{"formula": "tetragonal intermetallic Sn₂Cu", "sg": "I4/mcm", "xc": "optB86b-vdW", "unit cell volume (12 atoms) [Å³]": 252.3}
{"formula": "tetragonal intermetallic AgZr₂", "sg": "I4/mmm", "xc": "DFT-PBEsol", "cell volume V [Å³]": 123.4, "number of formula units Z": 2}
{"formula": "Co2Pt8ZnCd", "sg": "I4/mmm", "xc": "DFT-HSE06", "unit-cell volume [Å³]": 359.0, "number of formula units Z": 2}
{"formula": "WZrS3Se", "sg": "P3m1", "xc": "PBE+D3(BJ)", "volume of the unit cell (12 atoms) [Å³]": 238.6}
{"formula": "rhombohedral Ge₅Sn₃", "sg": "R3m", "xc": "DFT-HSE06", "volume of the conventional unit cell (hexagonal axes) [Å³]": 657.0, "number of formula units Z": 3}
{"formula": "InGa3Se3S", "sg": "P3m1", "xc": "PET-OMat-S+D3(BJ) (machine-learned potential)", "volume of the conventional unit cell [Å³]": 198.2, "number of formula units Z": 1}
{"formula": "orthorhombic ScBr₂F", "sg": "Immm", "xc": "r2SCAN+rVV10", "conventional cell volume (8 atoms) [Å³]": 196.3}
{"formula": "orthorhombic Hg₂SnSiP₄", "sg": "Ama2", "xc": "SG4", "unit cell volume (32 atoms) [Å³]": 731.7}
{"formula": "rhombohedral AlRhO₃ (aluminum rhodium oxide)", "sg": "R3̄", "xc": "DFT-r2SCAN", "unit cell volume (hexagonal axes, Z = 6) [Å³]": 288.6}
{"formula": "cubic intermetallic Ni₃In", "sg": "Pm3̄m", "xc": "MACE-MPA-0 (machine-learned potential)", "conventional cell volume (Z = 1) [Å³]": 52.32}
{"formula": "rhombohedral GaAlS₃ (gallium aluminum sulfide)", "sg": "R32", "xc": "DFT-r2SCAN", "unit cell volume (hexagonal axes) [Å³]": 530.3, "number of atoms in the cell": 30}
{"formula": "monoclinic K₂CaSn₂S₄ (potassium calcium tin sulfide)", "sg": "C2/m", "xc": "DFT-PBEsol", "cell volume (Z = 2) [Å³]": 539.6}
{"formula": "rhombohedral Ge₂C₃", "sg": "R3m", "xc": "DFT-PBEsol", "unit cell volume (hexagonal axes, Z = 6) [Å³]": 331.1, "volume per atom [Å³]": 11.04}
{"formula": "tetragonal intermetallic CoRu₈", "sg": "I4/mmm", "xc": "DFT-PBEsol", "unit-cell volume [Å³]": 234.5, "number of formula units Z": 2, "volume per atom [Å³]": 13.03}
{"formula": "triclinic vanadium borate", "sg": "P1̄", "xc": "DFT-PBE", "volume of the conventional unit cell (Z = 4) [Å³]": 162.2}
{"formula": "tetragonal RbAgH₂ (rubidium silver hydride)", "sg": "I4̄2d", "xc": "DFT-r2SCAN", "volume of the unit cell (16 atoms) [Å³]": 279.5}
{"formula": "orthorhombic intermetallic Fe₂PtCo", "sg": "Pmmm", "xc": "DFT (LDA)", "remark": "doubtful", "conventional cell volume (4 atoms) [Å³]": 45.86}
{"formula": "orthorhombic intermetallic Ag₃Sn", "sg": "Cmcm", "xc": "DFT-r2SCAN", "volume of the unit cell [Å³]": 1204, "number of atoms in the cell": 64}
{"formula": "rhombohedral GaAlSe₃ (gallium aluminum selenide)", "sg": "R32", "xc": "DFT-PBE", "volume of the unit cell (hexagonal axes) [Å³]": 651.3, "number of atoms in the cell": 30}
{"formula": "trigonal Li₂SiN₂", "sg": "P3̄m1", "xc": "DFT-HSE06", "volume of the conventional unit cell [Å³]": 38.75, "number of formula units Z": 1}
{"formula": "YTaO4", "sg": "P-4m2", "xc": "SevenNet-l3i5 (machine-learned potential)", "unit cell volume (6 atoms) [Å³]": 69.70}
{"formula": "rhombohedral Mg₂PBr", "sg": "R3̄m", "xc": "DFT-PBE", "volume of the conventional unit cell (hexagonal axes) [Å³]": 262.3, "number of atoms in the cell": 12, "volume per atom [Å³]": 21.86}
{"formula": "monoclinic Si₂GeO₆", "sg": "C2", "xc": "DFT-PBEsol", "volume of the conventional unit cell (Z = 2) [Å³]": 235.5, "volume per atom [Å³]": 13.08}
{"formula": "tetragonal intermetallic HfPtPdZn", "sg": "I4̄m2", "xc": "DFT-PBEsol", "cell volume V (8 atoms) [Å³]": 124.5}